compound; space group; system; functional; remark; result
CaNiPd3O8; R-3m; -; r²SCAN+U; -; "rms displacement along one axis at 0 K (Ca) 0.051 Å; rms displacement along one axis at 0 K (Ni) 0.040 Å; rms displacement along one axis at 0 K (Pd) 0.030 Å; rms displacement along one axis at 0 K (O) 0.052 Å"
BaTiSe3; P63/mmc; (11-20) surface, ending in half a plane of Se over BaTiSe; r²SCAN+rVV10; -; tensile surface stress averaged over directions 0.1 N/m
CaCoS2O8; C2/m; -0.5% uniaxial strain along [100]; HSE06; -; net moment 0.25 μB/atom
Ce2P3N7; C2/c; -; r2SCAN; -; "electron density of states mass 11 m_e; effective density of conduction states at 300 K 8.9e+20 per cm³; distance to the next conduction band of its spin 0.00 eV; distance to the conduction bottom of the other spin 0.39 eV; hole mass 17 m_e; hole density of states mass 7.5 m_e"
K3Ag3Ta2Se8; C2/c; -; r²SCAN+rVV10; -; "energy above hull 0.0 meV/atom; cohesive energy 4.06 eV/atom; density 5.04 g/cm³; formation energy with spin-orbit coupling -0.903 eV/atom"
ZnCrN₂; I4̄2d, no. 122; -; r2SCAN; -; "permittivity at 633 nm (ε1) 3.9; permittivity at 633 nm (ε2) 9.6"
KMn2(PO4)3; R-3; -; r²SCAN+U; -; energy of formation -2.28 eV/atom
Fe₃₉Co₃₁B₂₀Cr₁₀ glass; -; -; r2SCAN; a learned potential made the glass; "density 7.578 g/cm³; mean coordination 12.2; mean bond length 2.459 Å; formation energy 0.0582 eV/atom"